Calculated properties

hexagonal AsC2SnTa4 (space group P-6m2) by r²SCAN → volume of the conventional unit cell 119.7 Å³, number of atoms in the cell 8, volume per atom 14.96 Å³
Ca2Pd3 (space group Immm) by r2SCAN+rVV10 → volume of the conventional unit cell 206.4 Å³, number of formula units Z 2